Q: What does DFT (r2SCAN) give for SrGa4Al2 (#71)?
A: The Vzz at the Sr nucleus is 0.53 ×10²¹ V/m², the (Vxx − Vyy)/Vzz at the Sr site is 0.17, the magnitude of e²qQ/h at the Sr site is 3.91 MHz, the highest pure quadrupole resonance frequency of strontium is 0.650 MHz, the Vzz at the Al nucleus is -3.10 ×10²¹ V/m² and the (Vxx − Vyy)/Vzz at the Al site is 0.64.

Task: estimate the DFT (r2SCAN) result for YCoGe2 (#63).
Answer: theoretical density 6.94 g/cc, energy above the lowest-energy combination of other phases 9 meV atom⁻¹, energy of cohesion 4.76 eV atom⁻¹ and DOS at the Fermi level 0.43 per eV per atom

Task: estimate the DFT (r2SCAN) result for Rb2KNpO4 (C2/m).
Answer: Np-projected spin moment magnitude from a calculation with spin-orbit coupling 1.62 μ_B and total spin magnetic moment with spin-orbit coupling 1.90 μB per formula unit

Q: What does G0W0+BSE give for C2F6Se (P21/m) (at 3 GPa)?
A: The binding energy Eb of the lowest-energy direct exciton is 3.024 eV and the real part of the complex refractive index at 589 nm with excitonic effects is 1.616.

Task: estimate the DFT (r2SCAN) result for TiMnRh2 (#123).
Answer: colour parameter L* 77, a* value 1, b* (CIELAB color) -2 and CIELAB chroma C* 3

Task: estimate the r2SCAN with spin–orbit coupling result for C12H18N8O2 (#2).
Answer: spin-orbit-induced spin splitting in the valence band 0.00 meV, coefficient α of the SOC-induced valence-band spin splitting 0.00 eV Å, conduction-band spin splitting 0.00 meV and linear spin-splitting coefficient of the conduction band 0.00 eV Å

Q: What does r2SCAN+rVV10 give for La2Ge2Bi (#127)?
A: The Im ε_inter at ħω = 0.5 eV is 50, the Im ε_inter at ħω = 0.75 eV is 46, the Im ε_inter at ħω = 1 eV is 31, the Im ε_inter at ħω = 1.25 eV is 30, the Im ε_inter at ħω = 1.5 eV is 23 and the Im ε_inter at ħω = 2 eV is 24.

Q: What does hybrid DFT (HSE06) give for LaPu4S5 (#12)?
A: The theoretical E_gap is 0.0 eV.